skutterudite Os4PrSb12
functional: r²SCAN
reflectance at 450 nm: 52 %
reflectance at 550 nm: 47 %
reflectance at 633 nm: 46 %
reflectance at 650 nm: 47 %

tetragonal Cu4Si3Y (space group P4/mmm)
functional: r²SCAN
reflectance at 450 nm: 38 %
reflectance at 550 nm: 40 %
reflectance at 633 nm: 50 %
reflectance at 650 nm: 52 %

tetragonal In6KZn (space group P4/mmm)
functional: r²SCAN
reflectance at 450 nm: 67 %
reflectance at 550 nm: 66 %
reflectance at 633 nm: 67 %
reflectance at 650 nm: 69 %

hexagonal B3SnTa4 (space group P63/mmc)
functional: r²SCAN
reflectance at 450 nm: 48 %
reflectance at 550 nm: 49 %
reflectance at 633 nm: 46 %
reflectance at 650 nm: 47 %

cubic AlAuBa (space group P213)
functional: r²SCAN
reflectance at 450 nm: 53 %
reflectance at 550 nm: 52 %
reflectance at 633 nm: 52 %
reflectance at 650 nm: 53 %

tetragonal Ga8PtZr2 (space group P4/mmm)
functional: r²SCAN
reflectance at 450 nm: 54 %
reflectance at 550 nm: 56 %
reflectance at 633 nm: 57 %
reflectance at 650 nm: 58 %

tetragonal Ag6In2Sr (space group P4/mmm)
functional: r²SCAN
reflectance at 450 nm: 71 %
reflectance at 550 nm: 74 %
reflectance at 633 nm: 76 %
reflectance at 650 nm: 76 %

orthorhombic Pt3Ru3V2 (space group Pmmm)
functional: r²SCAN
reflectance at 450 nm: 72 %
reflectance at 550 nm: 71 %
reflectance at 633 nm: 69 %
reflectance at 650 nm: 69 %

tetragonal CrFe4Rh5 (space group P4/mmm)
functional: r²SCAN
reflectance at 450 nm: 60 %
reflectance at 550 nm: 60 %
reflectance at 633 nm: 60 %
reflectance at 650 nm: 60 %

monoclinic PrRuSi2 (space group P21/m)
functional: r²SCAN
reflectance at 450 nm: 41 %
reflectance at 550 nm: 44 %
reflectance at 633 nm: 42 %
reflectance at 650 nm: 42 %

orthorhombic AgIn3LaPt2Y2 (space group Amm2)
functional: r²SCAN
reflectance at 450 nm: 51 %
reflectance at 550 nm: 50 %
reflectance at 633 nm: 55 %
reflectance at 650 nm: 57 %

tetragonal CaMgP (space group I4/mmm)
functional: r²SCAN
reflectance at 450 nm: 37 %
reflectance at 550 nm: 39 %
reflectance at 633 nm: 39 %
reflectance at 650 nm: 39 %

LaYRhIr (space group F-43m)
functional: r²SCAN
reflectance at 450 nm: 44 %
reflectance at 550 nm: 48 %
reflectance at 633 nm: 52 %
reflectance at 650 nm: 53 %

tetragonal CoPPd (space group P4/nmm)
functional: r²SCAN
reflectance at 450 nm: 39 %
reflectance at 550 nm: 47 %
reflectance at 633 nm: 47 %
reflectance at 650 nm: 47 %

monoclinic Rh2SbSi (space group P21/m)
functional: r²SCAN
reflectance at 450 nm: 49 %
reflectance at 550 nm: 52 %
reflectance at 633 nm: 50 %
reflectance at 650 nm: 49 %

tetragonal CMgRuY2 (space group P4/mmm)
functional: r²SCAN
reflectance at 450 nm: 51 %
reflectance at 550 nm: 50 %
reflectance at 633 nm: 54 %
reflectance at 650 nm: 54 %

trigonal Au2BaLaZn2 (space group P-3m1)
functional: r²SCAN
reflectance at 450 nm: 57 %
reflectance at 550 nm: 61 %
reflectance at 633 nm: 73 %
reflectance at 650 nm: 72 %

monoclinic AlCu7La2Zn2 (space group P2/m)
functional: r²SCAN
reflectance at 450 nm: 48 %
reflectance at 550 nm: 54 %
reflectance at 633 nm: 70 %
reflectance at 650 nm: 72 %

AlTi7N8 (space group Fm-3m)
functional: r²SCAN
reflectance at 450 nm: 14 %
reflectance at 550 nm: 64 %
reflectance at 633 nm: 79 %
reflectance at 650 nm: 80 %

monoclinic Ag7Ba2Zn2 (space group C2/m)
functional: r²SCAN
reflectance at 450 nm: 61 %
reflectance at 550 nm: 67 %
reflectance at 633 nm: 73 %
reflectance at 650 nm: 74 %

orthorhombic CMn3 (space group Cmcm)
functional: r²SCAN
reflectance at 450 nm: 53 %
reflectance at 550 nm: 51 %
reflectance at 633 nm: 52 %
reflectance at 650 nm: 51 %

rhombohedral Ca2La2Rh3 (space group R-3m)
functional: r²SCAN
reflectance at 450 nm: 42 %
reflectance at 550 nm: 50 %
reflectance at 633 nm: 56 %
reflectance at 650 nm: 57 %

Ni2Pt (space group Immm)
functional: r²SCAN
reflectance at 450 nm: 69 %
reflectance at 550 nm: 69 %
reflectance at 633 nm: 72 %
reflectance at 650 nm: 72 %

rhombohedral BaCaZn17 (space group R3m)
functional: r²SCAN
reflectance at 450 nm: 73 %
reflectance at 550 nm: 72 %
reflectance at 633 nm: 69 %
reflectance at 650 nm: 69 %

ScZr3Al8 (space group P3m1)
functional: r²SCAN
reflectance at 450 nm: 53 %
reflectance at 550 nm: 55 %
reflectance at 633 nm: 56 %
reflectance at 650 nm: 56 %

Ca12Bi4N3S (space group Im-3m)
functional: r²SCAN+rVV10
reflectance at 450 nm: 35 %
reflectance at 550 nm: 32 %
reflectance at 633 nm: 28 %
reflectance at 650 nm: 27 %

orthorhombic B6NiSc2 (space group Pbam)
functional: r²SCAN
reflectance at 450 nm: 43 %
reflectance at 550 nm: 44 %
reflectance at 633 nm: 45 %
reflectance at 650 nm: 45 %

hexagonal Al3Hf3NiPdRh (space group P-6)
functional: r²SCAN
reflectance at 450 nm: 53 %
reflectance at 550 nm: 55 %
reflectance at 633 nm: 54 %
reflectance at 650 nm: 55 %

trigonal Al8CaSc3 (space group P3m1)
functional: r²SCAN
reflectance at 450 nm: 54 %
reflectance at 550 nm: 57 %
reflectance at 633 nm: 58 %
reflectance at 650 nm: 58 %

SrNiAuSn2 (space group P4/nmm)
functional: r²SCAN
reflectance at 450 nm: 44 %
reflectance at 550 nm: 58 %
reflectance at 633 nm: 64 %
reflectance at 650 nm: 64 %

tetragonal Al6PdY (space group P4/mmm)
functional: r²SCAN
reflectance at 450 nm: 60 %
reflectance at 550 nm: 59 %
reflectance at 633 nm: 60 %
reflectance at 650 nm: 61 %

monoclinic Au2Ba5O2 (space group C2/m)
functional: r²SCAN+rVV10
reflectance at 450 nm: 7 %
reflectance at 550 nm: 36 %
reflectance at 633 nm: 48 %
reflectance at 650 nm: 48 %